DFT results

RbLi5Bi2 (No. 156) / r2SCAN / conventional cell volume 220.7 Å³ / number of formula units Z 1
Rb2BaCr2O8 (No. 166) / r2SCAN+rVV10 / conventional cell volume (hexagonal axes) 629.8 Å³ / number of formula units Z 3 / volume per atom 16.15 Å³